Calculated properties

* rubidium hexafluoroantimonate (RbSbF6) (#80): GGA-PBE unit cell volume 1148 Å³, number of formula units Z 4
* Ba4Hg2BiAsSb2 (#6): PET-OMAD-S (machine-learned potential) conventional cell volume 354.5 Å³, number of atoms in the cell 10
* Li4BaEu2Pb8 (#12): PBE+U cell volume (30 atoms) 888.0 Å³
* B2 ruthenium aluminide (#221): RPBE cell volume V (Z = 1) 27.58 Å³
* CdZnS2 (#156): PBE+D3(BJ) unit-cell volume 269.1 Å³, number of formula units Z 3
* CoPd7 (#225): EAM (force field) volume of the unit cell (32 atoms) 459.0 Å³
* ScCuCo2C (#123): r²SCAN (remark: doubtful: the cells may be in different spin or electronic states, so their differences needn't come from the stated change) conventional cell volume (5 atoms) 56.72 Å³
* fcc Ca (Fm-3m): PET-OMAD-S (machine-learned potential) volume of the unit cell (4 atoms) 162.0 Å³, volume per atom 40.50 Å³
* Fr2AsOF5 (#107): r²SCAN unit cell volume (18 atoms) 392.9 Å³
* Pd2B (#140): r²SCAN volume of the unit cell 140.8 Å³, number of formula units Z 4
* LuBe2F7 (#65): GGA-PBE volume of the conventional unit cell (40 atoms) 834.8 Å³, volume per atom 20.87 Å³
* LaZr3N4 (Pm-3m): PET-OMAD-S (machine-learned potential) conventional cell volume (Z = 1) 106.4 Å³